{"formula": "monoclinic NdS₂", "sg": "P2₁/c, monoclinic", "case": "600 K", "xc": "r²SCAN", "lattice thermal conductivity (a) [W/(m K)]": 1.5, "lattice thermal conductivity (b) [W/(m K)]": 1.7, "lattice thermal conductivity (c) [W/(m K)]": 1.6}
{"formula": "Mg3SeS2", "sg": "Cc", "case": "at 300 K", "xc": "r²SCAN", "lattice thermal conductivity (a) [W/(m K)]": 14, "lattice thermal conductivity (b) [W/(m K)]": 12, "lattice thermal conductivity (c) [W/(m K)]": 14}
{"formula": "tetragonal ScTaSi₂O₈", "sg": "I4̄m2, tetragonal", "case": "600 K", "xc": "r²SCAN", "lattice thermal conductivity (a) [W/(m K)]": 7.2, "lattice thermal conductivity (b) [W/(m K)]": 7.2, "lattice thermal conductivity (c) [W/(m K)]": 8.1}
{"formula": "xenotime YPO₄", "sg": "I4₁/amd, tetragonal", "case": "600 K", "xc": "r²SCAN", "lattice thermal conductivity (a) [W/(m K)]": 7.1, "lattice thermal conductivity (b) [W/(m K)]": 7.1, "lattice thermal conductivity (c) [W/(m K)]": 11}
{"formula": "hexagonal Ba₃Fe₂RhO₉", "sg": "P6₃mc, hexagonal", "case": "600 K", "xc": "r2SCAN+U", "lattice thermal conductivity [W/(m K)]": 1.7, "isotopically pure lattice thermal conductivity [W/(m K)]": 1.7, "lattice thermal conductivity in 100 nm grains [W/(m K)]": 1.5, "lattice thermal diffusivity [mm²/s]": 0.59, "isochoric heat capacity [MJ/(m³ K)]": 2.93, "heat capacity weighted anharmonic linewidth percent of frequency": 5.6}
{"formula": "ScGeNbO6", "sg": "P42nm", "case": "at 600 K", "xc": "r²SCAN", "lattice thermal conductivity (a) [W/(m K)]": 4.9, "lattice thermal conductivity (b) [W/(m K)]": 4.9, "lattice thermal conductivity (c) [W/(m K)]": 4.6}
{"formula": "rhombohedral Zn₂FeRh₃O₈", "sg": "R3̄m, rhombohedral", "case": "300 K", "xc": "r2SCAN+U", "lattice thermal conductivity (a) [W/(m K)]": 34, "lattice thermal conductivity (b) [W/(m K)]": 34, "lattice thermal conductivity (c) [W/(m K)]": 26}
{"formula": "rhombohedral GaRhF₆", "sg": "R3̄, rhombohedral", "case": "300 K", "xc": "r²SCAN", "lattice thermal conductivity (a) [W/(m K)]": 15, "lattice thermal conductivity (b) [W/(m K)]": 15, "lattice thermal conductivity (c) [W/(m K)]": 22}
{"formula": "K3Eu(PO4)2", "sg": "P21/m", "case": "at 300 K", "xc": "r²SCAN", "lattice thermal conductivity (a) [W/(m K)]": 0.91, "lattice thermal conductivity (b) [W/(m K)]": 1.3, "lattice thermal conductivity (c) [W/(m K)]": 1.2}
{"formula": "hexagonal Nd₃WO₆(BO₃)", "sg": "P6₃, hexagonal", "case": "300 K", "xc": "r²SCAN", "lattice thermal conductivity [W/(m K)]": 2.7, "isotopically pure lattice thermal conductivity [W/(m K)]": 2.8, "lattice thermal conductivity in 100 nm grains [W/(m K)]": 2.0, "lattice thermal diffusivity [mm²/s]": 1.2, "isochoric heat capacity [MJ/(m³ K)]": 2.34, "heat capacity weighted anharmonic linewidth percent of frequency": 2.4}
{"formula": "tetragonal EuCrO₄", "sg": "I4₁/amd, tetragonal", "case": "300 K", "xc": "r²SCAN", "lattice thermal conductivity [W/(m K)]": 6.0, "isotopically pure lattice thermal conductivity [W/(m K)]": 6.1, "lattice thermal conductivity in 100 nm grains [W/(m K)]": 4.0, "lattice thermal diffusivity [mm²/s]": 2.7, "isochoric heat capacity [MJ/(m³ K)]": 2.22, "heat capacity weighted anharmonic linewidth percent of frequency": 2.7}
{"formula": "tetragonal BaAg₂O₄", "sg": "I4₁/a, tetragonal", "case": "600 K", "xc": "r²SCAN", "lattice thermal conductivity (a) [W/(m K)]": 4.5, "lattice thermal conductivity (b) [W/(m K)]": 4.5, "lattice thermal conductivity (c) [W/(m K)]": 5.0}